[HSE] monoclinic Sn2Ba3P4 [P2_1/c]: calculated band gap = 1.34 eV
[r²SCAN+U] MgFe3(PO4)3 [P1]: shear modulus = 16.5 GPa, Young's modulus = 39.8 GPa, Poisson ratio = 0.20, density = 3.04 g/cm³, hydrostatic bulk modulus = 12.9 GPa, universal anisotropy index = 5.3
[GGA-PBEsol] InTi2C MAX phase, -1.5% axial strain in the [0001] direction: lowest optical phonon at the zone centre (negative if imaginary) = 70.66 cm⁻¹
[r²SCAN] orthorhombic Ni2BaN4 [Cmmm]: reflectance (450 nm) = 31 %, reflectance (550 nm) = 40 %, reflectance (633 nm) = 39 %, reflectance (650 nm) = 38 %
[r²SCAN shifted to the HSE06 gap] BaGeSi [P213]: refractive index at long wavelengths = 4.82, electronic permittivity = 23.2, refractive index at 589 nm = 4.55, onset of direct absorption at 1 per μm = 0.52 eV, calculated onset above band gap = 0.09 eV, onset of direct absorption at 10 per μm = 1.21 eV
[r²SCAN] La2Au4GaSi3 [P-4m2]: interband ε2 (0.5 eV) = 43, interband ε2 (0.75 eV) = 26, interband ε2 (1 eV) = 20, interband ε2 (1.25 eV) = 14, interband ε2 (1.5 eV) = 13, interband ε2 (2 eV) = 18
[r²SCAN] VCrGeC [P-3m1]: log moment slope with log volume = 1.22, hydrostatic bulk modulus = 170 GPa
[r²SCAN] orthorhombic SnPt6Sc5 [Immm]: reflectance (450 nm) = 31 %, reflectance (550 nm) = 48 %, reflectance (633 nm) = 60 %, reflectance (650 nm) = 62 %
[r²SCAN] trigonal IrSc2Ba3O9 [P-3m1], (10-10) slab: surface energy = 1.29 J/m2
[SCAN] hexagonal Ga2RuZr6 [P-62m]: density of states within about 0.2 eV of the Fermi level = 1.008 states/eV per atom
[r²SCAN+U] orthorhombic CoY2BaO5 [Pnma]: Curie Weiss temperature = -3.8 K
[r²SCAN+rVV10 shifted to the HSE06 gap] triclinic Au2Se6As2F12 [P-1]: calculated onset above band gap = 0.14 eV, onset of direct absorption at 10 per μm = 2.35 eV, direct absorption at 589 nm = 0.00 per μm, efficiency of an ideal solar cell 0.5 μm thick by direct absorption = 15.2 %
[r²SCAN] Sr2YPdO6 [Fm-3m]: highest NQR line (O) = 1.66 MHz
[r²SCAN+SOC] Co2PdGe2 [P4/mbm]: orbital moments (spins along c, Co) = 0.024 μB
[r²SCAN+rVV10] cubic Ir(110)/orthorhombic AuSn4(110) junction: work of separation = 3.54 J/m², shortest distance across = 2.60 Å, contact potential = 0.945 eV
[HSE] cubic Pd2Y2O7 [Fd-3m]: calculated least direct gap = 2.97 eV, calculated band gap with spin-orbit coupling = 2.65 eV
[r²SCAN+rVV10] melt-quenched amorphous 31.6Al2O3–50SiO2–18.4HfO2 (mol%) (remark: a learned potential made the glass): density = 3.651 g/cm³, Young's modulus = 99.497 GPa, mean coordination of the cations = 4.441, mean bond length = 1.789 Å, formation energy = -3.157 eV/atom
[r²SCAN] monoclinic AlAu3Pd [C2/m]: states at the Fermi level per eV per atom of its element (Pd 4d) = 0.26, states at the Fermi level per eV per atom of its element (Au 5d) = 0.083, states at the Fermi level per eV per atom of its element (Al 3p) = 0.31
[r²SCAN] rhombohedral ZnBeTe2 [R3m]: static permittivity = 9.4
[r²SCAN+rVV10 with HSE06 band edges] Fm-3m Na2S(111) on Fd-3m Ge(110), fit 2: valence offset (film less substrate) = -0.963 eV, conduction offset (film less substrate) = 1.95 eV
[r²SCAN with HSE06 band edges] argyrodite Ag7PS6, interstitial hydrogen (H_i), under the most favorable growth conditions for the defect: formation energy with Fermi level in mid gap = 0.85 eV
[r²SCAN+rVV10] orthorhombic ordered Mg0.5Zn0.5SiP2 [P222_1]: energy of formation = -0.44 eV/atom
[r²SCAN] amorphous La0.8Al0.2O1.5 on GaN (remark: a learned potential made the glass): insulator density = 5.614 g/cm³, insulator's optical permittivity = 3.909
[r²SCAN] trigonal InBiAsP [P3m1], superlattice with 3/3 periodicity: density of states within about 0.4 eV of the Fermi level = 0.380 states/eV per atom
[r²SCAN] tetragonal Al5CoMg [P4/mmm]: mean Bader charge (Mg) = 1.60 e, mean Bader charge (Co) = -4.11 e, mean Bader charge (Al) = 0.50 e
[HSE] AgTaO3 [C2/m], +1.6% biaxial strain in the (010) plane: calculated band gap = 3.19 eV
[r²SCAN+rVV10] EuPd3B [Pm-3m], (111) surface: work function = 3.95 eV
[r²SCAN+rVV10] amorphous Hf75Al25 oxide (remark: a learned potential made the glass; this method failed its lab check; its conductivities tend to be low): Allen-Feldman thermal conductivity (600 K) = 0.998 W/(m K)
[r²SCAN] tetragonal AlPt2SrSi [I-4m2]: interband ε2 (0.5 eV) = 56, interband ε2 (0.75 eV) = 41, interband ε2 (1 eV) = 24, interband ε2 (1.25 eV) = 22, interband ε2 (1.5 eV) = 28, interband ε2 (2 eV) = 13
[r²SCAN+rVV10] R-3m KLaO2(0001) on P63mc InN(0001)A: work of separation = 0.524 J/m², shortest distance across = 2.88 Å, interface dipole = -2.94 eV
[r²SCAN] monoclinic Mo2DySbO9 [C2/c]: field gradient Vzz (Sb) = -39.9 ×10²¹ V/m², field gradient's asymmetry (Sb) = 0.06, quadrupole coupling size (Sb) = 523 MHz, highest NQR line (Sb) = 157 MHz
[r²SCAN] tetragonal InPd5P [P4/mmm], (001) slab: surface energy = 1.43 J/m2